Computed values

Crystal  Space group  Case  Theory  Remark  Surface energy per unit area [J m⁻²]
stannite Cu2CdGeSe4  I-42m  (001) surface  r²SCAN  -  0.3
monoclinic Be3Cd2Se4S  P21  (102) slab  r²SCAN+rVV10  -  0.5
tetragonal Cd2TeS  P-4m2  (001) slab  r²SCAN  -  0.4
orthorhombic GaZnSr  Imm2  (010) slab, 11.3 Å film  HISS  doubtful: it includes the strain energy of another functional's geometry  0.8
rhombohedral Al3Fe12Cr2Dy2  R-3m  (21-31) slab  r²SCAN  -  1.9
monoclinic C4H6Mn2O6  P21/c  (10-2) slab, outermost layer H, subsurface O  r²SCAN+U+rVV10  -  0.3
monoclinic PtPdP4  P21/c  (010) slab  r²SCAN+rVV10  -  1.6
orthorhombic PtNi3  Pmmm  (110) slab, outermost layer PtNi3, subsurface PtNi3  r²SCAN  -  1.8